First-principles data

AuBaSr₂ in R3m, #160 / r2SCAN / Ba 5d partial density of states at the Fermi level per eV per Ba atom 0.17 / Sr 4d partial density of states at the Fermi level per eV per Sr atom 0.083 / Au 5d partial density of states at the Fermi level per eV per Au atom 0.004
ordered Mg₀.₈Cd₀.₂Te in P3m1, #156 / r2SCAN+rVV10 (remark: without LO-TO splitting) / highest optical phonon frequency at Γ 286 cm^-1